{"formula": "Cu3Au-type Ni3Pt", "xc": "r2SCAN meta-GGA", "imaginary part of the dielectric constant due to interband transitions at 0.5 eV": 40, "imaginary part of the dielectric constant due to interband transitions at 0.75 eV": 29, "imaginary part of the dielectric constant due to interband transitions at 1 eV": 32, "imaginary part of the dielectric constant due to interband transitions at 1.25 eV": 35, "imaginary part of the dielectric constant due to interband transitions at 1.5 eV": 32, "imaginary part of the dielectric constant due to interband transitions at 2 eV": 23}
{"formula": "Ag4Zn2TiGeTe8", "sg": "C2", "xc": "mBJ", "calculated lowest direct bandgap [eV]": 1.021}
{"formula": "SrCuSF", "sg": "P4/nmm", "case": "vacant S site", "xc": "HSE06 hybrid DFT", "(+2/+1) level relative to the valence band maximum [eV]": 0.57, "(+2/+1) level's depth below the conduction band minimum [eV]": 2.30, "(+1/0) level relative to the valence band maximum [eV]": 0.57, "donor ionization energy (+1/0) [eV]": 2.30, "acceptor ionization energy (0/-1) [eV]": 2.81, "(0/-1) level's depth below the conduction band minimum [eV]": 0.06}
{"formula": "CuInTe2", "sg": "I-42d", "xc": "r²SCAN+rVV10", "Cu-site Vzz [×10²¹ V/m²]": 0.106, "copper electric field gradient (EFG) asymmetry parameter": 0.00, "magnitude of e²qQ/h at the Cu site [MHz]": 0.564, "max. NQR freq. (Cu) [MHz]": 0.282, "In-site Vzz [×10²¹ V/m²]": 0.73, "indium electric field gradient (EFG) asymmetry parameter": 0.00}
{"formula": "Ba2AuIn4Ge3", "sg": "P-4m2", "xc": "r2SCAN meta-GGA", "5p orbital population per Ba atom (occupied states)": 6.0, "barium 5p band centre (filled states only, Fermi level at zero) [eV]": -14.23, "5d orbital population per Au atom (occupied states)": 9.7, "gold 5d band centre (filled states only, Fermi level at zero) [eV]": -4.63, "5s orbital population per In atom (occupied states)": 1.3, "indium 5s band centre (filled states only, Fermi level at zero) [eV]": -5.64}
{"formula": "C10H10S8", "sg": "P-1", "xc": "r²SCAN+rVV10", "2p orbital population per C atom (occupied states)": 3.1, "1s orbital population per H atom (occupied states)": 0.6, "mean energy of the filled hydrogen 1s states measured from the valence band edge [eV]": -6.68, "3p orbital population per S atom (occupied states)": 4.0, "mean energy of the filled sulfur 3p states measured from the valence band edge [eV]": -4.71}
{"formula": "SrVS3", "sg": "Cmc21", "xc": "WC", "density of electronic states g(E) within roughly 0.2 eV on either side of the Fermi level [states/eV per atom]": 0.526, "spin polarisation of the electronic states near the Fermi level [%]": 78.26, "largest on-site spin moment [Bohr magnetons]": 0.614}
{"formula": "RhPd14Zn", "sg": "Amm2", "xc": "r2SCAN meta-GGA", "ρλ figure of merit along the worst transport axis [×10⁻¹⁶ Ω m²]": 14.8, "spin polarization P of the electric current [%]": 21}
{"formula": "Sc4PtAg", "sg": "F-43m", "xc": "r2SCAN meta-GGA", "calculated band gap in the presence of spin-orbit coupling [eV]": 0.00}
{"formula": "SrCa3Hf4O12", "sg": "Pm", "case": "vacant Ca site, Wyckoff position 1b at (0.5, 0.5, 0.41)", "xc": "r²SCAN with HSE06 band edges", "number of unpaired electrons in the +4 charge state": 0.00, "number of unpaired electrons in the +2 charge state": 0.00, "number of unpaired electrons in the -1 charge state": 1, "number of unpaired electrons in the -2 charge state": 0.00}
{"formula": "Ag4BiF7", "sg": "C2/m", "xc": "r²SCAN+rVV10", "effective mass of holes at 14° to the c-axis [m₀]": 2.5, "hole effective mass along the b axis [m₀]": 3.5, "hole effective mass at 14° from the normal to the bc plane [m₀]": 17}
{"formula": "CuTe (001)/tetragonal ZrO2 (001) interface", "xc": "r²SCAN+rVV10", "remark": "this method failed a lab check: work of separation", "separation work [J/m²]": 0.29}
{"formula": "Hg4SSe2Te", "sg": "P-4m2", "xc": "r2SCAN meta-GGA", "lattice constant a [angstrom]": 4.419, "c lattice constant [angstrom]": 12.35, "volumetric mass density [g/cm3]": 7.710, "mean nearest-neighbour distance [angstrom]": 2.671}
{"formula": "CsI4", "sg": "P21/c", "case": "(100) facet, terminated by half a layer of I over half a layer of I and I, from the bulk band edges", "xc": "r²SCAN+rVV10", "valence band maximum below the vacuum level [eV]": 6.11}
{"formula": "NaLi3SiO4", "sg": "I41/a", "case": "F atom occupying an O lattice site, at (0.05, 0.42, 0.7), Wyckoff 16f, defect E_form minimized over allowed chemical potentials", "xc": "r²SCAN with HSE06 band edges", "formation energy at the VBM for charge state +1 [eV]": -2.84, "formation energy at the VBM for charge state 0 [eV]": 2.58, "formation energy at the VBM for charge state -1 [eV]": 7.45}
{"formula": "Ti0.75V0.25O2", "sg": "Pbca", "case": "random alloy", "xc": "r2SCAN meta-GGA", "mixing energy per atom (ΔE_mix) [meV/atom]": 9.7, "enthalpic interaction parameter [eV per shared site]": 0.156, "spin magnetisation per atom [μB per atom]": 0.08, "volumetric mass density [g/cm3]": 4.21, "deviation from Vegard's law, (V − V_Vegard)/V_Vegard [%]": 0.2}
{"formula": "HfZr2Rh2CuAl3", "sg": "Amm2", "xc": "r2SCAN meta-GGA", "Cu–Al nearest-neighbor distance [angstrom]": 2.49, "Rh–Al nearest-neighbor distance [angstrom]": 2.71, "Hf–Rh nearest-neighbor distance [angstrom]": 2.75, "Zr–Rh nearest-neighbor distance [angstrom]": 2.77}
{"formula": "HfTaVC2", "sg": "R3m", "case": "B atom occupying a C lattice site (next to 3 Ta and 3 V), substitution level 1/14", "xc": "HSE06 hybrid DFT", "density of electronic states g(E) within roughly 0.4 eV on either side of the Fermi level [states/eV per atom]": 0.412}
{"formula": "Mg2Ir5GeB2", "sg": "P4/mbm", "xc": "r2SCAN meta-GGA", "ΔHf [eV per atom]": -0.55}
{"formula": "TiVN", "sg": "P4/mmm", "xc": "SCAN+rVV10", "density of electronic states g(E) within roughly 0.2 eV on either side of the Fermi level [states/eV per atom]": 0.736, "Fermi-surface average of vF [10⁵ m/s]": 3.015}
{"formula": "BaSrPdO3", "sg": "C2/m", "xc": "r²SCAN + SOC", "remark": "The undoped crystal's own electrons and holes change the coefficient by 10 μV/K or more up to 10¹⁹ per cm³ at 600 K and up to 10²⁰ at 900 K, and the second set's often at heavier doping and lower temperature too. Those values, of which some even have their sign reversed, hang on the gap, and on giving electrons and holes the same relaxation time. r2SCAN usually makes a gap too narrow. HSE06 gives these bands a gap of 2.01 eV", "smallest principal value of intrinsic σ/τ at 300 K [×10¹⁸ per Ω m s]": 8.1e-06, "smallest principal value of intrinsic σ/τ at 600 K [×10¹⁸ per Ω m s]": 0.0023, "smallest principal value of intrinsic σ/τ at 900 K [×10¹⁸ per Ω m s]": 0.015}
{"formula": "C2H3F2NO", "sg": "P21/c", "xc": "r²SCAN + SOC", "SOC-corrected r2SCAN band gap [eV]": 4.87}
{"formula": "columbite-type MgNb2O6", "case": "interstitial Nb", "xc": "HSE06 hybrid DFT", "(+2/+1) level relative to the valence band maximum [eV]": 3.44, "(+2/+1) level's depth below the conduction band minimum [eV]": 1.87, "(+1/0) level relative to the valence band maximum [eV]": 3.94, "donor ionization energy (+1/0) [eV]": 1.37, "acceptor ionization energy (0/-1) [eV]": 4.18, "(0/-1) level's depth below the conduction band minimum [eV]": 1.12}
{"formula": "KBaVF6", "sg": "P3m1", "case": "neutral Cu at an interstitial site, 27-atom supercell", "xc": "HSE06 hybrid DFT", "remark": "doubtful", "calculated largest Eg near the Fermi energy [eV]": 1.283}
{"formula": "Ba4Hf3O10", "sg": "I4/mmm", "case": "Hf on Ba's site, site 4e at 0 0 0.3", "xc": "r²SCAN with HSE06 band edges", "remark": "further charges may be stable", "(+2/0) level relative to the valence band maximum [eV]": 4.53}
{"formula": "Cs2KNaSe2", "sg": "Ibam", "xc": "r²SCAN+rVV10", "magnitude of e²qQ/h at the K site [MHz]": 2.12, "max. NQR freq. (K) [MHz]": 1.06, "Na-site Vzz [×10²¹ V/m²]": -0.23, "sodium electric field gradient (EFG) asymmetry parameter": 0.71, "magnitude of e²qQ/h at the Na site [MHz]": 0.588, "max. NQR freq. (Na) [MHz]": 0.318}
{"formula": "LaBiO4", "sg": "C2/c", "xc": "r2SCAN meta-GGA", "effective mass of electrons [m₀]": 0.47}
{"formula": "La3AlO6", "sg": "Cmc21", "xc": "HSE06 hybrid DFT", "calculated bandgap energy [eV]": 5.82}
{"formula": "melt-quenched amorphous Sn0.68Hf0.23Zn0.09O1.91", "xc": "r2SCAN meta-GGA", "remark": "a learned potential made the glass", "εs": 15.6}
{"formula": "LaV2O6(IO3)", "sg": "Pbcm", "case": "N on O's site, site 4d at 0.46 0.78 0.25", "xc": "HSE06 hybrid DFT", "remark": "further charges may be stable", "(+3/+2) level relative to the valence band maximum [eV]": 1.09, "(+3/+2) level's depth below the conduction band minimum [eV]": 2.86, "(+2/+1) level relative to the valence band maximum [eV]": 1.29, "(+2/+1) level's depth below the conduction band minimum [eV]": 2.66, "(+1/-1) level relative to the valence band maximum [eV]": 1.87, "(+1/-1) level's depth below the conduction band minimum [eV]": 2.08}
{"formula": "ZrTiCl4F2", "sg": "I4/mmm", "xc": "PBEsol+DMFT", "largest persistent d-electron local moment in the paramagnet [Bohr magnetons]": 1.921, "maximum short-time (τ = 0) d-shell moment [Bohr magnetons]": 2.059}
{"formula": "BaSrMg5Ag5", "sg": "Pmmm", "xc": "LAK", "remark": "doubtful: it includes the strain energy of another functional's geometry", "E_mix (ref. Sr2Mg5Ag5 and Ba2Mg5Ag5, both Pmmm) [meV/atom]": -0.576}